DFT results

## hexagonal TiRuAl<sub>2</sub> [P-6m2, #187]
PBEsol+DMFT results
largest persistent d-electron local moment in the paramagnet: 0.147 μ_B
largest equal-time local magnetic moment of any d shell: 1.670 μ_B
ratio of the quasiparticle effective mass to the band mass: 1.166

## Cs3AsS4 [Pnma], S on As's site
r2SCAN+rVV10 with HSE06 band edges results
free-to-bound emission linewidth at room temperature (hole capture in charge state 0): 0.52 eV

## rhombohedral Zr<sub>4</sub>C<sub>2</sub>Se [R-3m, #166]
r²SCAN results
450 nm reflectance: 34 %
550 nm reflectance: 39 %
633 nm reflectance: 46 %
650 nm reflectance: 48 %

## trigonal Na<sub>2</sub>CdSe<sub>2</sub> [P3m1, #156]
HSE results
theoretical minimum direct energy gap: 1.486 eV

## Cu2HgSnTe3Se [Cm, #8]
HSEsol results
formation energy per atom: -0.28 eV per atom

## orthorhombic LaPt<sub>4</sub>In [Cmmm, #65]
r²SCAN results
formation energy per atom: -0.90 eV per atom

## MgZn2O3 [Cc]
r²SCAN results
formation energy relative to the convex hull: 47 meV per atom
cohesive energy (E<sub>coh</sub>): 4.23 eV per atom
theoretical density: 4.76 g/cm^3

## orthorhombic MgZn<sub>2</sub>S<sub>3</sub> [Cmc2<sub>1</sub>, #36]
r²SCAN results
√⟨u_a²⟩ of Mg at 298 K: 0.106 angstrom
rms displacement of Mg along the b axis at 298 K: 0.106 angstrom
square root of the c-axis mean-square displacement (MSD) of Mg at 298 K: 0.113 angstrom
√⟨u_a²⟩ of Zn at 298 K: 0.105 angstrom
rms displacement of Zn along the b axis at 298 K: 0.105 angstrom
square root of the c-axis mean-square displacement (MSD) of Zn at 298 K: 0.107 angstrom

## rhombohedral SrRuRh<sub>2</sub>Ga<sub>4</sub> [R-3m, #166]
r²SCAN results
bulk modulus B: 101 GPa

## monoclinic Tl<sub>3</sub>Sc<sub>2</sub>SbS<sub>6</sub> [C2/m, #12]
r²SCAN results
rigidity modulus: 29.7 GPa
E-modulus: 75.1 GPa
Poisson coefficient: 0.26
theoretical density: 5.82 g/cm^3
bulk modulus B: 53.1 GPa
universal anisotropy factor A<sub>U</sub>: 0.70

## Co2Ir6Ga [P42/mnm]
r²SCAN results
nearest-neighbour Ir–Ir distance: 2.63 angstrom
nearest-neighbour Co–Ir distance: 2.64 angstrom
nearest-neighbour Ir–Ga distance: 2.66 angstrom

## monoclinic PdTeIBr [P2<sub>1</sub>/m, #11]
r2SCAN+D3(BJ) results
theoretical density: 6.392 g/cm^3
mean nearest-neighbour (NN) spacing: 2.726 angstrom
unit-cell parameter a: 6.856 angstrom
cell parameter along the b axis: 3.947 angstrom
unit-cell parameter c: 9.112 angstrom
β angle of the conventional unit cell: 111.7 °

## MoRu [Pm-3m], on the lattice of VRu
HSE results
theoretical bandgap energy: 0.00 eV
lab value: unstrained Mo0.5Ru0.5 (alloy): band gap 0 eV (a metal, no gap)

## Sr2ScO3F [P4/nmm]
r²SCAN results
pressure coefficient of the band gap dE_g/dP: 40.5 meV/GPa
theoretical band gap volume deformation potential: -4.24 eV
theoretical hydrostatic deformation potential of the lowest direct gap (dE/d ln V): -3.59 eV
bulk modulus B: 105 GPa

## CaPt4Ag [F-43m]
WC results
mean density of states in a window of roughly ±0.2 eV centred on E<sub>F</sub>: 0.582 states/eV per atom

## tetragonal Rb<sub>3</sub>Pa<sub>2</sub>Se<sub>5</sub>Cl<sub>2</sub> [I4/mmm, #139]
r2SCAN+rVV10 results
formation energy per atom: -1.77 eV per atom

## AuSn2 [Pnnm], +1.5% biaxial strain in the (010) plane
TPSS results
mean density of states in a window of roughly ±0.2 eV centred on E<sub>F</sub>: 0.436 states/eV per atom

## rhombohedral TlBiTiSnO<sub>6</sub> [R3m, #160]
r²SCAN results
formation energy per atom: -1.93 eV per atom

## cubic Sc<sub>2</sub>Rh<sub>6</sub>B [Fm-3m, #225]
r²SCAN results
theoretical density: 9.441 g/cm^3
mean nearest-neighbour (NN) spacing: 2.227 angstrom
unit-cell parameter a: 7.965 angstrom
mean Sc-site bond distance (CN = 12): 2.817 angstrom

## monoclinic Mn<sub>3</sub>CoP<sub>4</sub> [Pm, #6]
r²SCAN results
remark: metallic, and in good metals electrons carry most of the heat
ratio of bulk to shear moduli (K/G): 1.04
longitudinal wave velocity: 6.87 km s⁻¹
shear-wave speed c<sub>s</sub>: 4.46 km s⁻¹
v<sub>m</sub>: 4.89 km s⁻¹
T<sub>Debye</sub>: 635 K
κ<sub>L</sub>,min: 1.7 W/(m·K)

## tetragonal MgHg<sub>2</sub>Cd<sub>2</sub>Se<sub>5</sub>(001) surface [I-4m2, #119], a half layer of Hg termination above Se and Hg, from the bulk band edges
r2SCAN+rVV10 results
surface electron affinity (EA): 5.01 eV

## monoclinic Al<sub>2</sub>O<sub>3</sub>(100)/tetragonal Rb<sub>2</sub>HgO<sub>2</sub>(001) heterointerface
r2SCAN+rVV10 with HSE06 band edges results
valence band offset (Al<sub>2</sub>O<sub>3</sub> relative to Rb<sub>2</sub>HgO<sub>2</sub>): -3.23 eV
conduction band offset (Al<sub>2</sub>O<sub>3</sub> relative to Rb<sub>2</sub>HgO<sub>2</sub>): 0.01 eV

## orthorhombic AgAu<sub>10</sub>Ga<sub>2</sub> [Fmmm, #69]
r²SCAN results
450 nm reflectance: 58 %
550 nm reflectance: 69 %
633 nm reflectance: 75 %
650 nm reflectance: 75 %

## rhombohedral ZnMoCl<sub>6</sub> [R-3, #148]
r²SCAN results
theoretical density: 3.503 g/cm^3
mean nearest-neighbour (NN) spacing: 2.399 angstrom
unit-cell parameter a: 6.096 angstrom
unit-cell parameter c: 16.53 angstrom
mean Cl-site bond distance (CN = 2): 2.429 angstrom